Computed values

Within DFT (PBEsol), Sc₄CP₂ in Pbam, No. 55 is found to have a unit cell volume (Z = 2) of 243.2 Å³ and a volume per atom of 17.37 Å³.